At the r2SCAN meta-GGA level, the Ti-Pt-Au compound Ti5Pt4Au (P4/mmm) shows a Ti-site μ_spin magnitude (incl. SOC) of 0.66 μ_B.

At the r2SCAN+rVV10 level, Na3PaV2Te6 (sodium protactinium vanadium telluride) (C2/m) shows a Pa-site μ_spin magnitude (incl. SOC) of 0.40 μ_B, a V-site μ_spin magnitude (incl. SOC) of 2.56 μ_B and a spin contribution to the total magnetic moment with SOC of 5.97 μB per formula unit.